crystal	symmetry	theory	result
orthorhombic TaTi3C4	#65	GFN1-xTB (tight binding)	unit cell volume (Z = 2) 147.8 Å³; volume per atom 9.235 Å³
trigonal VMoC	#157	r2SCAN	unit cell volume 104.5 Å³; number of formula units Z 3
trigonal GeSi5	#156	PET-OMAD-S (machine-learned potential)	unit cell volume 122.5 Å³; number of formula units Z 1
BaGaAlS4	Fddd	r2SCAN+rVV10	unit cell volume (Z = 32) 5638 Å³
KRh4Ge6	I-42m	r2SCAN	unit cell volume 392.3 Å³; number of atoms in the cell 22
orthorhombic PbTiO3	#38	PET-OMat-S (machine-learned potential)	unit cell volume (10 atoms) 130.5 Å³
tetragonal MgZnTe2	#115	PET-OMAD-S (machine-learned potential)	unit cell volume (4 atoms) 122.4 Å³; volume per atom 30.59 Å³
Na4MgWO6	C2	r2SCAN+rVV10	unit cell volume 266.6 Å³; number of atoms in the cell 24
tetragonal CrCoNiCuH4	#119	r2SCAN	unit cell volume (16 atoms) 109.6 Å³
zinc-blende BP	#216	vdW-DF2	unit cell volume (Z = 4) 100.7 Å³
tetragonal Y2CoNiO6	#99	SevenNet-0 (machine-learned potential)	unit cell volume 114.6 Å³; number of atoms in the cell 10
monoclinic CaLaMnNbO6	#4	r2SCAN+U	unit cell volume 256.6 Å³; number of formula units Z 2
tetragonal Ca2FeO3I	#129	r2SCAN+rVV10	unit cell volume (Z = 2) 234.4 Å³
NbW3	P4/mmm	SOGGA	unit cell volume 63.99 Å³; number of atoms in the cell 4
BaPbF6	R-3m	PET-MAD-S 1.6 (machine-learned potential)	unit cell volume (hexagonal axes, Z = 3) 382.6 Å³
rhombohedral SnSe2	#166	rev-vdW-DF2	unit cell volume (hexagonal axes, 9 atoms) 242.6 Å³